## trigonal CsBiCdBr6 (P312)
r2SCAN+rVV10 results
V/N: 40 Å3/atom

## hexagonal CsCmO2 (P6_3/mmc)
DFT-r2SCAN results
V/N: 20 Å3/atom

## garnet-type Cd3Ga2Ge3O12
DFT-r2SCAN results
V/N: 11 Å3/atom

## hexagonal Ni3AuIn2 (P6/mmm)
DFT (LDA) results
V/N: 16 Å3/atom